Formula; Space group; Theory; Result
Mg3Pt12Al; P4/mmm; r2SCAN; "conventional cell volume 240.6 Å³; number of atoms in the cell 16; volume per atom 15.04 Å³"
Ag1 Cu1 In2 S4; I-42m, #121; N12; volume of the unit cell (Z = 2) 356.1 Å³
Ag3 Ba1 Ca2; P4/mmm, #123; r2SCAN; conventional cell volume (Z = 1) 165.8 Å³
Co4 Ta5 W1; P4/mmm, #123; EAM (force field); "volume of the unit cell 147.6 Å³; number of atoms in the cell 10"
ordered BaHf0.125Ti0.875O3; I4mm, #107; r2SCAN+U; "unit-cell volume (80 atoms) 1050 Å³; volume per atom 13.13 Å³"
Ag7AsS6; P213; r2SCAN; unit cell volume (Z = 4) 1163 Å³
Co2 Cu1 Ni3; P-3m1, #164; r2SCAN; "volume of the conventional unit cell 129.0 Å³; number of atoms in the cell 12"
CuAlOTe; P4/nmm; r2SCAN; "unit cell volume 126.6 Å³; number of atoms in the cell 8"
As4 Ge3 Ir4 Pt4 Rb4 Si1; P4mm, #99; r2SCAN; "cell volume V 465.6 Å³; number of formula units Z 1"
Ge1 Mg2 S6 Ti1; R3, #146; PBE; "unit-cell volume (hexagonal axes) 587.3 Å³; number of atoms in the cell 30"
F18 Hg3 Rb4 Sn3; P-3, #147; r2SCAN+rVV10; unit cell volume (Z = 1) 488.6 Å³
Zr2TiVN4; R3m; PET-OMAD-S (machine-learned potential); "volume of the conventional unit cell (hexagonal axes) 247.2 Å³; number of formula units Z 3; volume per atom 10.30 Å³"
Al2 In1 N3; Cmc21, #36; r2SCAN; "conventional cell volume 287.3 Å³; number of atoms in the cell 24; volume per atom 11.97 Å³"
ordered In0.5Ga0.25Al0.25N; P-4m2, #115; r2SCAN; "cell volume 104.8 Å³; number of atoms in the cell 8; volume per atom 13.10 Å³"
Lu1 Pr1 Se3; Cmcm, #63; HSE06; "unit cell volume 527.6 Å³; number of atoms in the cell 20"
Ag1 As1 Ba2 Sr1 Te2; P63/mmc, #194; r2SCAN+rVV10; volume of the conventional unit cell (14 atoms) 479.2 Å³